| crystal | symmetry | system | theory | remark | result |
|---|---|---|---|---|---|
| Mo(110) on W2C(111) (ζ-Fe2N structure) | - | - | r²SCAN+rVV10 | - | work of interfacial separation per unit area 4.64 J m⁻²; interfacial work of adhesion (bounded above by 2γ of the metal) 4.64 J m⁻²; wetting angle θ 67.9 deg; interlayer distance at the interface 1.64 Å |
| NiPt3 | Imm2 | - | r²SCAN | - | C44 40.3 GPa; C55 114 GPa; C66 36.9 GPa |
| amorphous In0.81Ga0.19O1.5 | - | - | r²SCAN+rVV10 | a learned potential made the glass; this method failed its lab check; its conductivities tend to be low | kAF (T = 300 K) 0.806 W/(m·K); thermal diffusivity D at T = 300 K 0.320 mm²/s |
| Zr3MoRu2Si3 | Amm2 | -1.5% uniaxial strain along [001] | PBEsol | doubtful: the average over energy may be far from the value at the Fermi level itself, and can even change the other way | mean density of states in a window of roughly ±0.2 eV centred on EF 0.367 states/eV per atom |
| C12H11ClO | Cc | - | r²SCAN+rVV10 | - | band-gap shift per unit pressure -194 meV/GPa; calculated derivative of the band gap with respect to ln V 2.43 eV; calculated rate of change of the minimum vertical gap with the natural logarithm of volume 2.43 eV; B 12.5 GPa |
| Ba2LaIn2Bi4 | C2/m | - | r²SCAN+rVV10 | - | N_5d(EF) of Ba in states/(eV·Ba atom) 0.35; N_5d(EF) of La in states/(eV·La atom) 0.41; N_4f(EF) of La in states/(eV·La atom) 0.075; N_5s(EF) of In in states/(eV·In atom) 0.37; N_5p(EF) of In in states/(eV·In atom) 0.13; N_6s(EF) of Bi in states/(eV·Bi atom) 0.018 |
| GaF3 | R-3c | Ge incorporated on the Ga sublattice | r²SCAN with HSE06 band edges | - | 300 K emission peak width (FWHM) for capture of a VBM hole by the -1 charge state 0.88 eV |
| Ag3Sn | I4/mmm | - | r²SCAN | - | ε1 at 633 nm -10; imaginary dielectric function ε2(633 nm) 16 |